Calculated properties

DFT-PBEsol predicts that LaAu2ZnAl (I-4m2) has a cell volume V of 204.7 Å³ and a number of atoms in the cell of 10.

EAM (force field) gives MgPb3 (Pm-3m) a unit-cell volume (Z = 1) of 111.5 Å³ and a volume per atom of 27.89 Å³.

Stillinger-Weber (force field) predicts that rhombohedral HgCd5S4Te2 (R3) has a unit-cell volume (hexagonal axes, Z = 3) of 994.4 Å³.

hybrid DFT (HSE06) predicts that Ba3GeO (Pnma) has a cell volume V (20 atoms) of 620.7 Å³.

hybrid DFT (HSE06) predicts that tetragonal ScB3N4 (P-4m2) has a unit cell volume of 60.06 Å³ and a number of atoms in the cell of 8.

DFT (LDA) gives SiSn (P3m1) a volume of the conventional unit cell of 213.0 Å³, a number of atoms in the cell of 8 and a volume per atom of 26.63 Å³.

DFT (r2SCAN) predicts that orthorhombic BaFe2OS2 (Pmmn) has a volume of the conventional unit cell of 244.0 Å³ and a number of atoms in the cell of 12.

hybrid DFT (HSE06) gives B-Ta2O5 (C2/c) a conventional cell volume (Z = 4) of 336.3 Å³.

LAK predicts that Ta2VN3 (R32) has a volume of the conventional unit cell (hexagonal axes) of 186.7 Å³, a number of formula units Z of 3 and a volume per atom of 10.37 Å³.

DFT-PBEsol predicts that BaNi2P3 (P21/c) has a unit cell volume (24 atoms) of 461.2 Å³ and a volume per atom of 19.22 Å³.

DFT (r2SCAN) gives monoclinic Ba2Hf3O8 (C2/m) a unit cell volume (26 atoms) of 426.1 Å³.

r2SCAN+U predicts that swedenborgite BaCaFe4O7 (Pna2_1) has a unit-cell volume (52 atoms) of 727.0 Å³ and a volume per atom of 13.98 Å³.

MACE-MPA-0 (machine-learned potential) gives monoclinic CoPd2Fe (Cm) a unit cell volume of 110.4 Å³, a number of formula units Z of 2 and a volume per atom of 13.80 Å³.

DFT (r2SCAN) gives trigonal Fe3Be2Ge (P-3m1) a volume of the conventional unit cell (Z = 1) of 64.62 Å³ and a volume per atom of 10.77 Å³.

DFT-PBE gives trigonal Hf2TiSi3C6 (P31m) a unit cell volume (12 atoms) of 153.0 Å³.

MACE-MPA-0 (machine-learned potential) gives MnP-type NiGe a unit cell volume (Z = 4) of 109.7 Å³.

DFT-PBEsol gives tetragonal AuCu4 (I4/mmm) a volume of the conventional unit cell (10 atoms) of 125.6 Å³.

DFT-PBE gives Fe (Fm-3m) (remark: doubtful) a conventional cell volume (4 atoms) of 41.04 Å³ and a volume per atom of 10.26 Å³.

PET-OMat-S (machine-learned potential) predicts that tetragonal Nb2CrCo (P4/mmm) has a unit cell volume (4 atoms) of 58.68 Å³ and a volume per atom of 14.67 Å³.

r2SCAN+rVV10 predicts that trigonal RbAgPtBr6 (P312) has a unit cell volume (9 atoms) of 306.1 Å³.

DFT-PBEsol gives Co3BeSi4 (R-3m) a unit cell volume (hexagonal axes, 48 atoms) of 550.6 Å³.

r2SCAN+D4 gives orthorhombic CaZn (Pnma) a conventional cell volume (Z = 4) of 208.0 Å³.

DFT (r2SCAN) gives HgZn3TeSe3 (Cm) a unit-cell volume (16 atoms) of 412.3 Å³.

DFT (r2SCAN) gives monoclinic Ba3Y2P4 (C2/m) a conventional cell volume of 4340 Å³ and a number of atoms in the cell of 144.

DFT (r2SCAN) predicts that orthorhombic TaPd3 (Fmmm) has a unit cell volume (16 atoms) of 242.9 Å³ and a volume per atom of 15.18 Å³.

DFT (r2SCAN) gives monoclinic Ca2HoTaO6 (P2_1/c) a cell volume (20 atoms) of 259.6 Å³.

DFT (r2SCAN) gives trigonal Ni11Au6Si (P-3) a cell volume (Z = 1) of 235.3 Å³.

DFT (r2SCAN) predicts that Mn2CoIn (P4mm) has a conventional cell volume of 60.31 Å³, a number of formula units Z of 1 and a volume per atom of 15.08 Å³.

DFT-PBE gives hexagonal TiSiC2 (P6_3mc) a unit-cell volume (Z = 2) of 94.51 Å³.

BEEF-vdW gives monoclinic Ba2ZnV2O8 (P2_1/c) a conventional cell volume (52 atoms) of 836.2 Å³.

DFT-PBEsol predicts that orthorhombic InGa2P2As (Imm2) has a cell volume V of 271.2 Å³ and a number of formula units Z of 2.

DFT (r2SCAN) predicts that rhombohedral BaTa2V2O11 (R-3m) has a cell volume (hexagonal axes) of 755.0 Å³ and a number of atoms in the cell of 48.